r2SCAN+U predicts that monoclinic Ni₂F₅ in C2/m has a magnetic moment per formula unit of 3.00 μB.
HSE06 hybrid DFT gives tetragonal MgAl₂GeN₄ in I4̄2m a magnetic moment per formula unit of 0.00 μB.